Q: What does BLYP give for tetragonal MgLaIrGe2 in I-4m2, No. 119 (+3.6% uniaxial strain along [001])?
A: The cell volume per atom is 21.4 Å3/atom.

Task: estimate the B1WC result for tetragonal Li2MgSiS4 in I-4, No. 82 (-1% biaxial strain in the (001) plane).
Answer: calculated lowest direct band-gap energy E_dir 4.695 eV

Task: estimate the DFT (r2SCAN) result for orthorhombic ZrNiSi2 in Cmcm, No. 63.
Answer: cell volume per atom 14.5 Å3/atom

Task: estimate the DFT (r2SCAN) result for MgAu3Zn4 in Immm.
Answer: bare intraband plasma frequency ħω_p 8.38 eV, lowest principal unscreened plasma frequency 8.11 eV, plasmonic quality factor −ε1/ε2 at 633 nm 1.6, fraction of incident sunlight absorbed by an opaque specimen 18 %, VLT (10 nm film) 24 % and spectral extent of optical hyperbolicity 0.00 eV

Q: What does r2SCAN+rVV10 give for P4/mmm MnPt(001)/Pbam Bi2Al4O9(001) (remark: this method failed a lab check: work of separation)?
A: The work of separation is 1.16 J/m^2.

Q: What does DFT (r2SCAN) give for trigonal TiTa2Fe8Al in P3m1, No. 156?
A: The average net Bader charge per Ti atom is 1.36 e, the average net Bader charge per Ta atom is 0.81 e, the average net Bader charge per Fe atom is -0.50 e and the average net Bader charge per Al atom is 1.06 e.

Q: What does PBE0 give for the aluminum–magnesium complex (Al_{Zr}–Mg_{Zr}) in monoclinic ZrO2 (remark: the host may rearrange around Al_Zr–Mg_Zr(+1); the host may rearrange around Al_Zr–Mg_Zr(0))?
A: The (0/+) CTL above the VBM is 0.92 eV.

Task: estimate the DFT (r2SCAN) result for cubic La3Cu3Sb4 in I-43d, No. 220.
Answer: static k value 27.5

Task: estimate the SOGGA11 result for antimony substituting for ruthenium in B2 VRu in Pm-3m, No. 221 (1 in 16) (remark: doubtful: it includes the strain energy of another functional's geometry).
Answer: substitution energy 1.42 eV

Q: What does DFT (r2SCAN) give for hexagonal Zr5Sb3As in P63/mcm, No. 193?
A: The plasma energy ħω_p is 3.2 eV, the rms Fermi velocity is 0.35 ×10⁶ m/s, the logarithmic moment ωln of the Eliashberg function is 15 meV, the Allen–Dynes root-mean-square phonon frequency ω2 is 17 meV, the electron-phonon coupling constant λ times mean square phonon energy is 220 meV² and the energy below which phonons contribute 50% of the EPC constant λ is 15 meV.

Task: estimate the DFT (r2SCAN) result for tetragonal Ta2Co in I4/mcm, No. 140.
Answer: percent change in lattice parameter a per 1% change in volume 0.33 and percentage change in lattice constant c for a volume change of 1% 0.34

Task: estimate the DFT (r2SCAN) result for orthorhombic Eu2SnO4 in Pbam, No. 55.
Answer: compression modulus 122 GPa

Q: What does DFT (r2SCAN) give for orthorhombic La6IrAg5 in Cmmm, No. 65?
A: The Re(ε) at 633 nm is 1.3 and the imaginary dielectric function ε2(633 nm) is 15.

Task: estimate the DFT (r2SCAN) result for monoclinic Pd8Sb2P in C2/m, No. 12.
Answer: bare intraband plasma frequency ħω_p 4.24 eV, lowest principal unscreened plasma frequency 2.90 eV, plasmonic quality factor −ε1/ε2 at 633 nm 0.15, fraction of incident sunlight absorbed by an opaque specimen 42 %, VLT (10 nm film) 31 % and spectral extent of optical hyperbolicity 0.00 eV

Q: What does RPA+ on r2SCAN's orbitals give for interstitial boron diffusion in β-Si3N4 (q=-1) (remark: this method missed its lab check)?
A: The Em along [0 0 1] is 0.96 eV.

Q: What does PET-OMat-S (machine-learned potential) give for Ag2CuSn in Imm2 (remark: without LO-TO splitting)?
A: The maximum zone-center phonon frequency (no LO-TO splitting) is 150 1/cm.

Q: What does DFT (r2SCAN) give for orthorhombic K3TlP2O7 in C2221, No. 20?
A: The E_form is -2.28 eV/atom.

Q: What does DFT (r2SCAN) give for orthorhombic Sc6Fe2Si in Immm, No. 71?
A: The (ρλ)_max (worst transport axis) is 62.2 ×10⁻¹⁶ Ω m² and the spin polarization P of the electric current is 28 %.

Task: estimate the r2SCAN+rVV10 result for AgNbCl6 in C2/m.
Answer: electron effective mass 2.10 m_e

Q: What does r2SCAN+rVV10 give for R3m InSe(0001) on Fd-3m C(110)?
A: The minimum distance across the interface d_min is 3.16 Å.

Task: estimate the N12 result for rhombohedral Sn3Ge3Pb4 in R3m, No. 160.
Answer: cell volume per atom 34.2 Å3/atom

Task: estimate the hybrid DFT (HSE06) result for triclinic Fe5Ti3O12 in P1, No. 1.
Answer: calculated Eg (direct) 1.70 eV

Q: What does r2SCAN+rVV10 give for monoclinic C15H15F3O in P21, No. 4?
A: The hull distance is 232 meV/atom, the energy of cohesion is 4.86 eV/atom and the density is 1.43 g/cm³.

Task: estimate the r2SCAN+rVV10 result for P63/mmc AuSn(0001) on F-43m CdSe(111)A.
Answer: minimum distance across the interface d_min 2.57 Å